DFT results

At the r²SCAN+rVV10 with HSE06 band edges level, a fluorine-on-oxygen substitution in C8H6Cl2O4 [#62] (4c site at fractional coordinates (0.36, 0.25, 0.57), chemical potentials from the compound's predicted decomposition products) (remark: further charges may be stable) shows a ΔH_f (E_F = E_VBM + E_g/2) of 0.58 eV.
At the r²SCAN+rVV10 with HSE06 band edges level, S on Sb's site in InSbS3 [Pnma] (in the growth that favours it most) shows an E_f(q = +1, E_F = E_VBM) of 0.39 eV, an E_f(q = 0, E_F = E_VBM) of 1.30 eV and an E_f(q = -1, E_F = E_VBM) of 2.23 eV.
According to HSE06, Br2 I1 K7 O2 [#139] has a calculated band-gap energy of 2.19 eV.
According to r²SCAN+U+rVV10, Au1 Fe1 I5 K1 [#15] has an electric field gradient V_zz at K of 1.03 ×10²¹ V/m², a η of the EFG at K of 0.20, a K quadrupolar coupling constant C_Q (absolute value) of 1.50 MHz, a position of the highest-frequency peak in the potassium NQR spectrum of 0.754 MHz, an electric field gradient V_zz at Fe of 2.05 ×10²¹ V/m² and a η of the EFG at Fe of 0.10.
According to HSE06+D3, Hg1 I1 In1 Te1 [#156] ((0001) plane strained biaxially by -0.8%) has a m_e* of 0.15 m₀.
At the r2SCAN level, LaZn6Ga2 [P4/mmm] shows a modulus of rigidity of 41.9 GPa, an E of 107 GPa, a Poisson's ratio σ of 0.28, a crystal density of 7.22 g cm⁻³, a modulus of hydrostatic compression of 81.1 GPa and an A_U of 1.5.
At the r2SCAN level, Al1 Cd1 Cs1 F6 [#74] shows an electric field gradient V_zz at Cs of -1.40 ×10²¹ V/m², a η of the EFG at Cs of 0.93, a Cs quadrupolar coupling constant C_Q (absolute value) of 0.116 MHz, a position of the highest-frequency peak in the cesium NQR spectrum of 0.023 MHz, an electric field gradient V_zz at Cd of 6.90 ×10²¹ V/m² and a η of the EFG at Cd of 0.89.
According to r²SCAN with HSE06 band edges, the oxygen vacancy in Ca1 Ge1 O3 [#88] (16f site at (0.07, 0.33, 0.03), most favorable growth conditions for the defect) (remark: further charges may be stable) has an E_f(q = +2, E_F = E_VBM) of -3.98 eV, an E_f(q = +1, E_F = E_VBM) of -1.10 eV and an E_f(q = 0, E_F = E_VBM) of 1.52 eV.
According to r2SCAN, Ag2 F6 Mg1 Pb1 [#14] has a convex hull distance ΔE_hull of 41 meV atom⁻¹, an E_coh of 3.90 eV per atom, a crystal density of 6.44 g cm⁻³ and a formation energy with SOC of -2.306 eV per atom.
According to r2SCAN, Ag1 O3 Ru1 [#47] has an electronic DOS in a window of about ±0.2 eV centered on the Fermi energy of 0.503 states/eV per atom.
At the HSE06 + spin-orbit coupling level, hole-type charge carriers in Al1 Fe1 Rh1 Ti1 [#216] shows a S (900 K, doping 1e+18 cm⁻³) of 646 uV/K, a S (900 K, doping 1e+19 cm⁻³) of 468 uV/K, a S (900 K, doping 1e+20 cm⁻³) of 276 uV/K and a S (900 K, doping 1e+21 cm⁻³) of 122 uV/K.
At the r2SCAN level, Cr5 Ga2 Ti1 [#115] (at a temperature of 600 K) shows a cubic force at classical thermal amplitudes (% of harmonic) of 20, a percentage share of four-phonon interactions in the scattering of heat-conducting phonons of 21 and a tunnelling contribution as a percentage of thermal conductivity of 5.
At the r2SCAN level, Cu2 In1 Zr2 [#127] shows an average Bader volume of Zr of 15.3 Å3, an average Bader volume of Cu of 17.9 Å3 and an average Bader volume of In of 23.3 Å3.
At the r2SCAN level, In5 La1 Sc4 [#123] shows a modulus of rigidity of 23.2 GPa, an E of 62.4 GPa, a Poisson's ratio σ of 0.34, a crystal density of 6.20 g cm⁻³, a modulus of hydrostatic compression of 65.9 GPa and an A_U of 13.
According to r2SCAN, Ag4 Au5 Zn1 [#123] has a resistivity × MFP, worst axis of 12.3 ×10⁻¹⁶ Ω m².
At the r2SCAN level, a (100) slab of Ag1 Pd3 S4 [#84] shows an electron work function of 5.18 eV.